First-principles data

intermetallic Ti3Ru2Pd in P4/mmm | DFT (r2SCAN) | σ_abs/V for a small spherical nanoparticle in water at λ = 400–700 nm: 8.6 μm²/μm³ | σ_abs/V for a small spherical nanoparticle in water at λ = 700–1350 nm: 5.3 μm²/μm³